Computed values

When Ni2SiO4 (Fd-3m) is calculated with PET-OMat-S (machine-learned potential), the unit cell volume (Z = 8) is 535.6 Å³.
We ran DFT (LDA) on C15 HfNi2 (Fd-3m) and found that its cell volume V (24 atoms) is 309.0 Å³ and its volume per atom is 12.87 Å³.
When Sn₃SiO₈ (C2/m) is calculated with rigid-ion Morse (force field), the volume of the conventional unit cell is 263.7 Å³, the number of atoms in the cell is 24 and the volume per atom is 10.99 Å³.
When Cs2AuBi (Cmcm) is calculated with AM05, the conventional cell volume is 710.7 Å³ and the number of atoms in the cell is 16.
When Li11O4(PO4) (P2) is calculated with DFT-r2SCAN, the unit cell volume is 177.0 Å³ and the number of atoms in the cell is 20.
When KYS2 (P63/mmc) is calculated with DFT-HSE06, the unit cell volume (Z = 2) is 207.1 Å³.
We ran DFT-PBEsol on Y4Zn3Ga (R-3m) and found that its volume of the unit cell (hexagonal axes) is 524.6 Å³ and its number of atoms in the cell is 24.
We ran DFT (LDA) on scandium nitride (P6₃/mmc) and found that its unit cell volume (Z = 2) is 51.25 Å³.
When W₂LuRbO₈ (P3̄m1) is calculated with DFT-r2SCAN, the conventional cell volume is 235.6 Å³ and the number of formula units Z is 1.
When InBaGeF (P4/nmm) is calculated with r²SCAN+rVV10, the cell volume V is 189.4 Å³ and the number of atoms in the cell is 8.
We ran DFT-HSE06 on Zr3Ti3CoS2 (P-62m) and found that its volume of the unit cell is 143.7 Å³, its number of atoms in the cell is 9 and its volume per atom is 15.97 Å³.
We ran DFT-r2SCAN on Ga₂ZnGeN₄ (I4̄2m) and found that its unit-cell volume (Z = 2) is 181.4 Å³ and its volume per atom is 11.34 Å³.
When Cs₃F₂Cl (P3̄m1) is calculated with SevenNet-l3i5 (machine-learned potential), the unit cell volume (6 atoms) is 201.0 Å³.
We ran PET-OMat-S (machine-learned potential) on calcite-type iron carbonate and found that its volume of the unit cell (hexagonal axes, 30 atoms) is 305.9 Å³.
We ran PET-OMat-S (machine-learned potential) on InAlN₂ (Cm) and found that its volume of the unit cell is 210.2 Å³ and its number of atoms in the cell is 16.
When Co3Ga2Ge (Cmmm) is calculated with DFT-r2SCAN, the cell volume V (Z = 2) is 140.4 Å³.